According to r2SCAN+rVV10, C<sub>10</sub>H<sub>8</sub>Br<sub>2</sub>CuI<sub>2</sub>N<sub>2</sub> [C2/c, No. 15] has a principal component of the electric field gradient at the nitrogen site of -5.24 ×10²¹ V/m², an EFG asymmetry parameter η at the N site of 0.17, a magnitude of e²qQ/h at the N site of 2.59 MHz, a highest ν<sub>NQR</sub>(N) of 2.05 MHz, a principal component of the electric field gradient at the copper site of -2.42 ×10²¹ V/m² and an EFG asymmetry parameter η at the Cu site of 0.38.
At the DFT-LDA level, Ni replacing Co (Ni<sub>Co</sub>) in Al<sub>5</sub>CoSc<sub>3</sub> [Amm2, No. 38] (1/4 substitution) shows a density of states N(E) averaged over approximately E<sub>F</sub> ± 0.4 eV of 0.516 states/eV per atom.
According to r2SCAN+U, LiMn<sub>2</sub>O<sub>6</sub>Ti [P1, No. 1] has a magnetization of 0.83 T.
According to r2SCAN+rVV10, Tl3NpSb3S8 [R-3m] has a cell volume per atom of 27.1 Å^3/atom.